First-principles data

Crystal; Space group; Case; Method; Remark; Result; experiment
Hf₀.₈Al₀.₁₁Zr₀.₀₉O₁.₄₃₉N₀.₃₃₇ glass; -; -; r²SCAN+rVV10; "a learned potential made the glass; this method failed its lab check; its conductivities tend to be low"; κAF(600 K) 0.977 W/(m K); -
La₄CTe; No. 15; -; DFT (r2SCAN); -; ΔEf -0.66 eV/atom; -
La₂Cu₃Au; No. 69; -; DFT (r2SCAN); -; "Cu–Cu nearest-neighbor distance 2.45 Å; minimum Cu–Au interatomic distance 2.62 Å; minimum La–Cu interatomic distance 3.12 Å; minimum La–Au interatomic distance 3.19 Å"; -
tungsten dichloride dioxide; No. 26; -; r²SCAN+rVV10 with HSE06 band edges; -; "p-type pinning level above the valence band edge 0.99 eV; n-type Fermi-level limit below the conduction band edge -0.62 eV"; -
NaBa4Cd3; P4/mmm; (001) surface; DFT (r2SCAN); -; γ_surf 0.24 J m⁻²; -
54.5Nb₂O₅–34.7TiO₂–10.7Ta₂O₅ glass (mol%); -; -; r²SCAN+rVV10; "a learned potential made the glass; this method failed its lab check; its conductivities tend to be low"; κAF(600 K) 0.916 W/(m K); -
BaLaZn2Ge2; P-3m1; -; DFT (r2SCAN); -; ΔEf -0.69 eV/atom; -
UPoO; No. 129; -; r²SCAN+rVV10; -; "U-projected spin moment magnitude from a calculation with spin-orbit coupling 1.74 μ_B; net spin moment with SOC 1.96 μB per formula unit"; -
BaCaZr₂O₆; No. 65; -; DFT (r2SCAN); -; "E_above_hull 80 meV atom⁻¹; cohesive energy per atom 6.77 eV/atom; mass density 5.35 g/cm3"; -
scandium(III) selenide; No. 70; Seᵢ center, in the growth limit that most favours this defect; r²SCAN with HSE06 band edges; further charges may be stable; defect formation energy at mid-gap 1.57 eV; -
interface between Ir₃Y and HfO₂; -; -; r²SCAN with HSE06 band edges; "a learned potential made the glass; doubtful"; p-type barrier height 3.885 eV; -
CaMgAu5; I-4m2; -; DFT (r2SCAN); -; "rms Fermi velocity √⟨v_F²⟩ 0.79 ×10⁶ m/s; logarithmic average phonon frequency ω_log 7.9 meV; root-mean-square phonon energy ħω_2 weighted by electron–phonon coupling 11 meV; electron-phonon coupling constant λ times mean square phonon energy 49 meV²; phonon energy at 50% of the integrated e-ph coupling strength λ 7.4 meV; maximum phonon energy 37 meV"; -
La₃In₂; No. 71; biaxially strained by -1.2% in the (010) plane; rMS-RPBEl; -; density of states within about 0.2 eV of the Fermi energy 0.824 states/eV per atom; -
tetragonal InGaP₂(112) [zincblende (110)]/cubic ScAuSn(110) stack; -; -; r²SCAN+rVV10; -; "work of separation 1.53 J m⁻²; shortest nearest-neighbor distance across the interface 2.51 Å; interface dipole potential 0.28 eV"; -
alpha-stannous fluoride; -; -; DFT (r2SCAN); -; "E_above_hull 0.0 meV atom⁻¹; cohesive energy per atom 4.07 eV/atom; mass density 4.93 g/cm3; E_form (SOC) -2.391 eV/atom"; cohesive energy 3.81 eV per atom (heats of formation), density 4.85 g/cm³ (293 K), formation enthalpy -648.5 kJ/mol (298.15 K)
Ag3VCl2F6; C2/m; -; DFT (r2SCAN); -; "principal EFG component Vzz at the V site -2.43 ×10²¹ V/m²; EFG asymmetry parameter η at the V site 0.18; modulus of the vanadium nuclear quadrupole coupling e²Qq/h 3.05 MHz; highest nuclear quadrupole resonance frequency of vanadium 0.652 MHz; principal EFG component Vzz at the Cl site 8.68 ×10²¹ V/m²; EFG asymmetry parameter η at the Cl site 0.75"; -